DFT results

1. Al4InBa2Ge3 [P-4m2]: r²SCAN (remark: metallic, and in good metals electrons carry most of the heat) B/G ratio 2.33, longitudinal wave velocity 4.12 km/s, transverse acoustic velocity 2.15 km/s, average sound velocity 2.41 km/s, Debye temperature θD 248 K, amorphous limit of the lattice thermal conductivity 0.56 W/(m K)
2. 2H-MoTe2 [P63/mmc], -1.5% uniaxial strain along [1-100], other dimensions held: r²SCAN+rVV10 strain energy Es 2.439 meV per atom, axial stress under uniaxial loading (tensile positive) -2.042 GPa
3. ordered Sr0.4Ca0.6Si [Cmcm]: r²SCAN bandwidth of hyperbolic dispersion 0.00 eV, chroma C* 5, lightness L* 69, red–green coordinate a* -5, CIELAB b* -2, minimum plasma energy over polarizations 1.59 eV
4. Mg4SiS6 [Cc]: r²SCAN powder d_eff 0.94 pm/V, d_max for E(2ω) ∥ E(ω) 1.82 pm/V, Miller δ 0.028 pm/V
5. YAlSi2 [P-3m1]: MACE-MPA-0 (machine-learned potential) Hill shear modulus 40.05 GPa, Young's modulus E in the Hill approximation 103.9 GPa, elastic stiffness c11 128.4 GPa, elastic stiffness c12 62.93 GPa, elastic stiffness c13 58.66 GPa, elastic stiffness c33 153.0 GPa
6. PtSnSi [R-3m], 119Sn Mössbauer spectrum: r²SCAN Sn isomer shift relative to CaSnO3 or SnO2 2.35 mm/s, Sn Mössbauer ΔEQ 0.01 mm/s, EFG Vzz (Sn) -0.134 ×10²¹ V/m², electric field gradient asymmetry η at the tin nucleus 0.00
7. Al3Ga4ZnSr2 [P-4m2]: r²SCAN enthalpy of formation -0.41 eV/atom
8. Rh2PtSn4 [R-3m]: r²SCAN absorption cross section per unit volume of a small sphere in water from 400 to 700 nm 15 μm²/μm³, absorption cross section per unit volume of a small sphere in water from 700 to 1350 nm 6.7 μm²/μm³
9. Ga3Cu7La2 [P2/m]: r²SCAN N(EF) 0.43 per eV per atom
10. BiGeTe3 [C2/m], evaluated at temperature T = 300 K: r²SCAN+rVV10 lattice thermal conductivity (kL) 1.1 W/(m K), κ_lat without phonon-isotope scattering 1.1 W/(m K), polycrystalline lattice thermal conductivity (100 nm grain size) 0.96 W/(m K), lattice component of thermal diffusivity 0.87 mm²/s, volumetric heat capacity at constant volume 1.27 MJ/(m³ K), anharmonic phonon line width in % of frequency (heat-capacity-weighted average) 4.1
11. Ba2CoTiO6 [C2/m]: r²SCAN+U shifted to the HSE06 gap refractive index at 589 nm for light polarized at 21° to b 2.51, RI at 589 nm (vibration direction 29° from a) 2.55, n(589 nm) at 43° from c 3.33
12. Ga6CuCa [P4/mmm]: r²SCAN ħω_p 5.40 eV, root-mean-square Fermi velocity 9.26 ×10⁵ m/s, interconnect figure of merit ρλ 16.7 ×10⁻¹⁶ Ω m², minimum plasma energy ħω_p 4.06 eV, largest intraband plasma frequency 5.96 eV, ρλ product along the best axis 14.1 ×10⁻¹⁶ Ω m²